crystal	theory	remark	optical constant n at 633 nm
amorphous Ga80Sn20 oxide	r2SCAN with HSE06's shift	a learned potential made the glass	1.938
a-Ga-Sn-In-Zn-O (cation ratio Ga:Sn:In:Zn = 29:28:22:21)	r2SCAN with HSE06's shift	a learned potential made the glass	2.033
a-IZO (Zn:In = 52:48)	r2SCAN with HSE06's shift	a learned potential made the glass	2.188
a-Zn-In-Si-Sn-O (cation ratio Zn:In:Si:Sn = 41:29:23:7)	r2SCAN with HSE06's shift	a learned potential made the glass	1.902
a-IZO (In:Zn = 79:21)	r2SCAN with HSE06's shift	a learned potential made the glass	2.167